Computed values

| Compound | Space group | System | Functional | Surface ionization energy calculated with the slab's functional [eV] | Surface electron affinity calculated with the slab's functional [eV] |
|---|---|---|---|---|---|
| Th2COF2 | P-4m2 | (001) surface | r2SCAN+rVV10 | 3.91 | 2.07 |
| YBiCl6 | R3 | (0001) face, against: GaAs | r2SCAN+rVV10 | 8.04 | 3.48 |